Computed values

Q: What does r2SCAN meta-GGA give for Ga1 Mg14 Sb1 in Amm2, orthorhombic?
A: The optical reflectivity R at 450 nm is 86 %, the optical reflectivity R at 550 nm is 86 %, the optical reflectivity R at 633 nm is 86 % and the optical reflectivity R at 650 nm is 86 %.

Q: What does r2SCAN meta-GGA give for Co_Cu in Cu1 Mg3 Y2 in R-3m, rhombohedral (1/4 substitution) (remark: doubtful)?
A: The ΔE_sub is 1.1 eV.

Q: What does r2SCAN+rVV10 give for Ba1 Na3 Sb3 Sr2 in Amm2, orthorhombic (at T = 300 K)?
A: The phonon frequency below which 50% of the heat is carried is 44 cm⁻¹ and the phonon frequency below which 90% of the heat is carried is 84 cm⁻¹.

Task: estimate the r2SCAN+rVV10 with HSE06 band edges result for WS₂ monolayer supported on Cd(0001) (remark: this method failed a lab check: a barrier's change between two contacts, against spectra).
Answer: n-type Schottky barrier height 0.307 eV and p-type Schottky barrier height 1.759 eV